DFT results

stibnite S3Sb2 (Pnma, No. 62) | diffusion Monte Carlo on cohesion (with LDA's fixed nodes) | cohesive energy by diffusion Monte Carlo 3.11 eV per atom [lab value: cohesive energy 3.12 eV per atom (heats of formation)]